Calculated properties

Calculations on antifluorite dimagnesium stannide with r2SCAN with spin–orbit coupling (remark: The undoped crystal's own electrons and holes change the coefficient by 10 μV/K or more up to 10¹⁹ per cm³ at 300 K, up to 10²⁰ at 600 K and up to 10²⁰ at 900 K, and the second set's often at heavier doping and lower temperature too. Those values, of which some even have their sign reversed, hang on the gap, and on giving electrons and holes the same relaxation time. r2SCAN usually makes a gap too narrow. HSE06 gives these bands a gap of 0.03 eV) yield a undoped Seebeck coefficient with scattering by density of states (300 K) of -8 μV/K, a undoped Seebeck coefficient with scattering by density of states (600 K) of -8 μV/K and a undoped Seebeck coefficient with scattering by density of states (900 K) of -10 μV/K.
Calculations on MnRu₃Ga₂ (#65) with r2SCAN meta-GGA yield an electrons per atom (filled shells, Ga 4p) of 2.1 and a band centre from the Fermi level (filled shells, Ga 4p) of -3.79 eV.
Calculations on La₂NHTe (#119) with r2SCAN shifted to the HSE06 gap yield a refractive index at long wavelengths of 2.75, an electronic permittivity of 7.58, a refractive index at 589 nm of 2.99, a birefringence at long wavelengths of 0.064, a birefringence at 589 nm of 0.019 and an onset of direct absorption at 1 per μm of 1.55 eV.
With r2SCAN meta-GGA, we obtain for La₆ZnGa₅ (#71) a resistivity times mean free path along worst axis of 25.5 ×10⁻¹⁶ Ω m².